DFT results

[DFT-PBEsol] Sr3Mn2O5 in Immm (remark: another spin order may be lower): net magnetic moment = 6.67 μB/formula unit
[r²SCAN+rVV10] ThNb2Si2C in P4/mmm: total magnetization = 0.00 μB per formula unit